r2SCAN+rVV10 gives SnSb2Se3S (Pmc21, no. 26) a unit-cell volume of 761.3 Å³, a number of formula units Z of 4 and a volume per atom of 27.19 Å³.
DFT (r2SCAN) gives ordered ScAs0.25Sb0.75 (Cmmm, no. 65) a unit-cell volume of 386.7 Å³, a number of atoms in the cell of 16 and a volume per atom of 24.17 Å³.
DFT (r2SCAN) predicts that RbLa3Hf4Sb2Te2O24 (P1, no. 1) has a unit-cell volume (Z = 1) of 488.2 Å³.
DFT (r2SCAN) gives Nb8Ga3N4 (P-6m2, no. 187) a unit-cell volume (15 atoms) of 213.5 Å³.
DFT (r2SCAN) predicts that Ir3Si2 (P-3m1, no. 164) has a unit-cell volume of 70.55 Å³ and a number of atoms in the cell of 5.
DFT (r2SCAN) predicts that AgHg2GaS4 (I-42m, no. 121) has a unit-cell volume (Z = 2) of 380.3 Å³.
DFT (r2SCAN) predicts that TaVSi6C8 (Pm) has a unit-cell volume of 175.7 Å³, a number of formula units Z of 1 and a volume per atom of 10.98 Å³.
DFT (r2SCAN) gives ZnGeS2 (P3m1, no. 156) a unit-cell volume of 82.72 Å³ and a number of formula units Z of 1.
DFT (PBEsol) predicts that SrCuAs (P63/mmc, no. 194) has a unit-cell volume (6 atoms) of 129.8 Å³.
DFT (PBEsol) predicts that Mo2GaC MAX phase has a unit-cell volume of 104.3 Å³, a number of atoms in the cell of 8 and a volume per atom of 13.04 Å³.
SevenNet-l3i5 (machine-learned potential) predicts that Cs4RbAuO2Se (P4/mmm) has a unit-cell volume (9 atoms) of 342.0 Å³ and a volume per atom of 38.00 Å³.
DFT (r2SCAN) gives MnCo5Al4 (P4/mmm) a unit-cell volume (Z = 1) of 113.9 Å³.
PBEsol+D3 gives Ba3SiS4O (R3m) a unit-cell volume (hexagonal axes, Z = 3) of 724.8 Å³.
SevenNet-0+D3(BJ) (machine-learned potential) gives La4AgGaO8 (C2/m, no. 12) a unit-cell volume (Z = 2) of 412.5 Å³ and a volume per atom of 14.73 Å³.
hybrid DFT (HSE06) gives BaCuGaP2 (Cmc21) a unit-cell volume (80 atoms) of 1716 Å³.
DFT (PBEsol) predicts that SrLaNO (R3m, no. 160) has a unit-cell volume (hexagonal axes, Z = 3) of 212.5 Å³.
DFT (r2SCAN) gives BaIrTe (P-6m2, no. 187) a unit-cell volume (3 atoms) of 86.28 Å³.
HSE06+D3(BJ) predicts that MgSb2F8 (C2/m, no. 12) has a unit-cell volume (Z = 2) of 311.0 Å³.
rev-vdW-DF2 predicts that AgAsSe2 (R-3m, no. 166) has a unit-cell volume (hexagonal axes) of 257.0 Å³ and a number of atoms in the cell of 12.
DFT (r2SCAN) gives MnAgF6 (R-3, no. 148) a unit-cell volume (hexagonal axes, 24 atoms) of 305.6 Å³.
PET-OMat-S (machine-learned potential) predicts that HfTiAg2 (Cmm2) has a unit-cell volume of 147.4 Å³ and a number of formula units Z of 2.
MACE-MPA-0 (machine-learned potential) gives RhNi3Cu4 (I4/mmm, no. 139) a unit-cell volume (16 atoms) of 191.3 Å³.
DFT (r2SCAN) predicts that Mg2LaWO6 (R3, no. 146) has a unit-cell volume (hexagonal axes) of 352.1 Å³ and a number of formula units Z of 3.
GFN1-xTB (tight binding) predicts that Ga5P2As3 (Imm2, no. 44) has a unit-cell volume of 466.9 Å³ and a number of formula units Z of 2.
DFT (r2SCAN) predicts that CsLiCrO4 (F-43m, no. 216) has a unit-cell volume of 534.5 Å³, a number of atoms in the cell of 28 and a volume per atom of 19.09 Å³.
MS2 gives rock-salt PbTe (Fm-3m, no. 225) a unit-cell volume (Z = 4) of 266.4 Å³ and a volume per atom of 33.30 Å³.
DFT (r2SCAN) gives Hf2Sn (Pnma, no. 62) a unit-cell volume of 258.0 Å³, a number of formula units Z of 4 and a volume per atom of 21.50 Å³.
MS2 gives fluorite-type LaH2 a unit-cell volume of 178.6 Å³ and a number of formula units Z of 4.
r2SCAN+rVV10 predicts that CeRu4Sb12 (Im-3) has a unit-cell volume (34 atoms) of 802.1 Å³.
r2SCAN+rVV10 predicts that SnNbCl7 (Cm, no. 8) has a unit-cell volume (18 atoms) of 497.2 Å³ and a volume per atom of 27.62 Å³.
DFT (PBEsol) gives MoRe3 (I4/mmm, no. 139) a unit-cell volume (Z = 2) of 118.5 Å³ and a volume per atom of 14.82 Å³.
hybrid DFT (HSE06) predicts that In2Al2N3As (Cmm2) has a unit-cell volume of 245.5 Å³, a number of formula units Z of 2 and a volume per atom of 15.34 Å³.